DFT results

Within r²SCAN+U, γ-LiFeO₂ is found to have an E_f of -1.9 eV atom⁻¹. As measured, LiFeO2 (cubic, Fm-3m) has a formation enthalpy of -769 kJ/mol (298 K).